DFT results

| crystal | space group | theory | result |
|---|---|---|---|
| Fr4ZnP2 | R-3m | PBEsol | unit cell volume (hexagonal axes, 21 atoms) 896.7 Å³ |
| Cl$_{3}$NaZn | Cmc2$_{1}$ | r2SCAN+D3(BJ) | unit cell volume 482.3 Å³; number of atoms in the cell 20; volume per atom 24.12 Å³ |